{"formula": "monoclinic SrGeS2", "sg": "No. 12", "xc": "r2SCAN+rVV10 shifted to the HSE06 gap", "theoretical maximum power conversion efficiency of a 0.5 μm thick solar cell from direct absorption [%]": 27.5}